DFT results

cubic V₇Ni (space group Im-3m) / WC / volume of the conventional unit cell (16 atoms): 202.7 Å³ / volume per atom: 12.67 Å³
Cr8Ru (space group I4/mmm) / PBEsol / volume of the conventional unit cell (18 atoms): 206.1 Å³ / volume per atom: 11.45 Å³
monoclinic Sn₃Ge₈Si₃ (space group Cm) / GFN1-xTB (tight binding) / volume of the conventional unit cell: 706.5 Å³ / number of atoms in the cell: 28 / volume per atom: 25.23 Å³
rhombohedral SrMgNiGa (space group R3m) / r2SCAN / volume of the conventional unit cell (hexagonal axes, Z = 3): 279.3 Å³ / volume per atom: 23.28 Å³
orthorhombic MgPt₂Si₂ (space group Cmcm) / r2SCAN / volume of the conventional unit cell (20 atoms): 328.6 Å³ / volume per atom: 16.43 Å³
orthorhombic Nb₄SiCN₂ (space group Pmm2) / HISS / volume of the conventional unit cell: 97.87 Å³ / number of atoms in the cell: 8
rhombohedral Cs₂Ni₃HfTe₆ (space group R-3m) / r2SCAN / volume of the conventional unit cell (hexagonal axes, Z = 3): 1170 Å³
tetragonal ScSi₂TaO₈ (space group I-4m2) / SevenNet-l3i5 (machine-learned potential) / volume of the conventional unit cell: 255.6 Å³ / number of formula units Z: 2
orthorhombic ordered MgTe₀.₇₅Se₀.₂₅ (space group Pmm2) / r2SCAN / volume of the conventional unit cell (8 atoms): 254.0 Å³
orthorhombic AlB₃As₄ (space group Imm2) / PBE+D3(BJ) / volume of the conventional unit cell (16 atoms): 305.6 Å³
tetragonal ordered Mg₀.₅Cd₀.₅SnAs₂ (space group I-4) / r2SCAN / volume of the conventional unit cell: 447.8 Å³ / number of atoms in the cell: 16 / volume per atom: 27.99 Å³
trigonal MgBeZn₄Se₆ (space group P3m1) / r2SCAN / volume of the conventional unit cell: 268.7 Å³ / number of atoms in the cell: 12 / volume per atom: 22.39 Å³
monoclinic Pd₈InTe₂ (space group C2/m) / r2SCAN / volume of the conventional unit cell: 377.3 Å³ / number of formula units Z: 2 / volume per atom: 17.15 Å³
triclinic HfGe₈Si₃Se₂₄ (space group P1) / r2SCAN+rVV10 / volume of the conventional unit cell (Z = 1): 972.7 Å³ / volume per atom: 27.02 Å³
orthorhombic Ag₂FeO₄ (space group Pnma) / r2SCAN / volume of the conventional unit cell (28 atoms): 369.9 Å³ / volume per atom: 13.21 Å³
K3MnH5 (space group I4/mcm) / r2SCAN+rVV10 / volume of the conventional unit cell: 642.2 Å³ / number of formula units Z: 4 / volume per atom: 17.84 Å³